Computed values

HfVW2Si4 (space group Pmm2) by PBEsol -> unit cell volume 119.3 Å³, number of atoms in the cell 8
bcc Fe (space group Im-3m) by revPBE -> unit cell volume (2 atoms) 23.25 Å³, volume per atom 11.62 Å³
BaZnSbTe4 (space group P21/c) by r2SCAN+rVV10 -> unit cell volume (Z = 4) 964.9 Å³, volume per atom 34.46 Å³
LiLu2Al (space group P4/mmm) by r2SCAN -> unit cell volume 89.80 Å³, number of formula units Z 1, volume per atom 22.45 Å³
SrInO3 (space group Pm-3m) by MACE-MPA-0 (machine-learned potential) -> unit cell volume 75.10 Å³, number of formula units Z 1
Ge2Sb2Te3Se2 (space group P-3m1) by r2SCAN+D4 -> unit cell volume (Z = 1) 251.5 Å³
Ti3N2 (space group R-3c) by MACE-MPA-0 (machine-learned potential) -> unit cell volume (hexagonal axes) 335.0 Å³, number of formula units Z 6, volume per atom 11.17 Å³
AuGaO2 (space group R-3m) by r2SCAN -> unit cell volume (hexagonal axes) 144.4 Å³, number of formula units Z 3
Cs3TeF (space group Pm-3m) by r2SCAN+rVV10 -> unit cell volume 192.5 Å³, number of formula units Z 1, volume per atom 38.51 Å³
AgGaSiSe4 (space group I-4) by HSE06 -> unit cell volume 350.0 Å³, number of atoms in the cell 14, volume per atom 25.00 Å³
Cs2SnZn2Te4 (space group C2/m) by r2SCAN+SOC -> unit cell volume (Z = 2) 656.3 Å³, volume per atom 36.46 Å³
Sr2As (space group R-3m) by r2SCAN+rVV10 -> unit cell volume (hexagonal axes) 383.7 Å³, number of atoms in the cell 9
delta-AlO(OH) (space group Pmn21) by r2SCAN -> unit cell volume (Z = 2) 56.40 Å³
Ca2Pt3Zn (space group R-3m) by HSE06 -> unit cell volume (hexagonal axes, Z = 3) 333.8 Å³
Ra5Bi2O9Cl2 (space group R-3m) by r2SCAN -> unit cell volume (hexagonal axes, Z = 3) 1266 Å³
half-Heusler LiZnSb by r2SCAN -> unit cell volume (12 atoms) 255.5 Å³, volume per atom 21.29 Å³
KReBr6 (space group R-3) by PET-OMat-S (machine-learned potential) -> unit cell volume (hexagonal axes) 863.8 Å³, number of atoms in the cell 24, volume per atom 35.99 Å³
Tl6Cd2Br3Cl7 (space group Cm) by r2SCAN+rVV10 -> unit cell volume (36 atoms) 1059 Å³
TiHfCN (space group R3m) by PET-MAD-S 1.6 (machine-learned potential) -> unit cell volume (hexagonal axes) 131.8 Å³, number of atoms in the cell 12
anatase-type ZrO2 by PBEsol -> unit cell volume (12 atoms) 170.7 Å³, volume per atom 14.22 Å³
Ga4AlAs5 (space group R3m) by PBE -> unit cell volume (hexagonal axes, 30 atoms) 711.0 Å³
VReSe4 (space group Cm) by r2SCAN+rVV10 -> unit cell volume (Z = 2) 244.7 Å³
InSbSe (space group Pm) by HSE06+D3 -> unit cell volume 204.2 Å³, number of formula units Z 2
α-Zr (space group P63/mmc) by PBE -> unit cell volume 46.78 Å³, number of atoms in the cell 2
HgBe4STe4 (space group R3m) by HSEsol -> unit cell volume (hexagonal axes) 672.5 Å³, number of atoms in the cell 30
Ni3Al2 (space group Fdd2) by EAM (force field) -> unit cell volume 457.2 Å³, number of formula units Z 8
LaHg5 (space group P6/mmm) by PET-OMat-S (machine-learned potential) (remark: doubtful: it relaxed to a cell whose proportions differ from the given one's by over 8%) -> unit cell volume (Z = 1) 164.2 Å³
Cs2Si2S5 (space group I-42m) by HSEsol -> unit cell volume (36 atoms) 1103 Å³
AuAl (space group Pm-3m) by optB88-vdW -> unit cell volume (Z = 1) 33.60 Å³
NaMn3V4O12 (space group Im-3) by r2SCAN -> unit cell volume (40 atoms) 393.6 Å³
NaSbO2 (space group C2/c) by r2SCAN -> unit cell volume 1066 Å³, number of formula units Z 16
Ta6MnRu (space group I4/mmm) by r2SCAN -> unit cell volume 263.8 Å³, number of formula units Z 2, volume per atom 16.49 Å³